Compound; Symmetry; System; Functional; Result
Ni2CuZn3; P4/mmm; (100) surface, ending in half a plane of Zn over Ni2Cu; r2SCAN; outer atoms move out from slab middle (Zn) -0.07 Å
pabstite (BaO₉Si₃Sn); -; -; GW (G0W0@r2SCAN); "calculated least direct gap 7.37 eV; quasiparticle weight at valence top 0.80; quasiparticle weight at conduction bottom 0.86; calculated band gap with spin-orbit coupling 7.14 eV; calculated least direct gap with spin-orbit coupling 7.37 eV"